Calculated properties

We ran DFT (r2SCAN) on MgAg$_{4}$In (C2/m) and found that its mean Mg Bader volume is 6.3 Å³, its mean Ag Bader volume is 20.8 Å³ and its mean In Bader volume is 19.7 Å³.

When Ag$_{2}$Mg(CO$_{3}$)$_{2}$ (C2/m) is calculated with DFT (r2SCAN) (remark: has imaginary modes; without LO-TO splitting), the highest phonon wavenumber at q = 0 (without LO–TO splitting) is 1483 cm⁻¹.

When Sr2ZnAs2 (Ibam) (at 300 K) is calculated with r2SCAN+rVV10, the frequency at which the normalised accumulated lattice thermal conductivity for 100 nm crystallites reaches 50% is 55 cm⁻¹ and the frequency at which the normalised accumulated lattice thermal conductivity for 100 nm crystallites reaches 90% is 133 cm⁻¹.

We ran DFT (r2SCAN) on Hf$_{2}$ZrRh$_{3}$ (P-3m1) and found that its absorptive part of the interband relative permittivity at 3 eV is 9.7 and its absorptive part of the interband relative permittivity at 5 eV is 13.